DFT results

With DFT (r2SCAN), we obtain for tantalum aluminum germanide (TaAlGe) (No. 15) an E above hull of 99 meV/atom, a cohesive energy (E_coh) of 5.36 eV/atom, a total density of states (TDOS) at EF of 0.30 per eV per atom, a Sommerfeld constant without mass enhancement of 2.10 mJ/(mol K²), a ρ_calc of 9.61 g/cm3 and a formation energy per atom including spin-orbit coupling of -0.215 eV/atom.
Calculations on scandium hafnium arsenide (Sc₃Hf₅As₈) (No. 166) with DFT (r2SCAN) yield an E above hull of 27 meV/atom, a cohesive energy (E_coh) of 5.48 eV/atom, a total density of states (TDOS) at EF of 0.40 per eV per atom, a Sommerfeld constant without mass enhancement of 14.9 mJ/(mol K²), a ρ_calc of 8.48 g/cm3 and a formation energy per atom including spin-orbit coupling of -1.297 eV/atom.